URb₃F₇ [Cm, monoclinic] by r2SCAN+U -> average phonon frequency of the Rb atoms 85 1/cm, average phonon frequency of the U atoms 124 1/cm, average phonon frequency of the F atoms 233 1/cm
Ta₂BaF₆ [P-31m, trigonal], cell parameters taken from BaV₂F₆ by SevenNet-l3i5 (machine-learned potential) -> lowest zone-center optical phonon frequency (negative if imaginary) -151.5 1/cm
Ga₃RhLa₂ [Cm, monoclinic] by r2SCAN -> interband ε2 at 3 eV 13, interband ε2 at 5 eV 7.8
SnV4O12 [C2], holes by r2SCAN+SOC (remark: The holes are so heavy that they may hop rather than move in bands, which the calculation assumes) -> (S²σ/τ)_max at T = 300 K 5.2 ×10¹⁰ W/(m K² s), (S²σ/τ)_max at T = 600 K 5.0 ×10¹⁰ W/(m K² s), (S²σ/τ)_max at T = 900 K 5.2 ×10¹⁰ W/(m K² s)
hexagonal close-packed elemental magnesium by r2SCAN -> D(EF) 0.37 per eV per atom
Zr₃Am₄O₁₂ [P-1, triclinic] by r2SCAN -> Am 6d orbital occupancy per atom 1.1, occupied Am 6d band centre relative to the VBM -4.83 eV, Am 5f orbital occupancy per atom 6.2, occupied Am 5f band centre relative to the VBM -0.73 eV, Zr 4d orbital occupancy per atom 1.7, occupied Zr 4d band centre relative to the VBM -5.14 eV
Ru₅GeSi₄ [P4/mmm, tetragonal] by MS2 (remark: doubtful: it includes the strain energy of another functional's geometry) -> heat of formation -0.5 eV atom⁻¹
C₁₀H₁₄B₂Cl₄MnN₂O₄ [P-1, triclinic] by r2SCAN+rVV10 -> shortest H–O bond length 0.98 angstrom, shortest N–H bond length 1.03 angstrom, shortest H–C bond length 1.08 angstrom, shortest B–O bond length 1.35 angstrom, shortest C–C distance 1.38 angstrom, shortest H–Cl bond length 2.07 angstrom